First-principles data

PBEsol+D3 gives ordered Sr₃As₁.₅P₀.₅ (space group Cm, #8) (remark: doubtful: it includes the strain energy of another functional's geometry) an energy relative to the composition-weighted average of Sr₃P₂ and Sr₃As₂ in their P-3m1 forms of 2.019 meV per atom.